DFT results

We ran r²SCAN+rVV10 on BaKP (Pnma) and found that its magnetic moment is 0.00 μB per formula unit. We ran DFT-PBE on F₂La (Fm3̄m) and found that its magnetic moment is 0.00 μB per formula unit.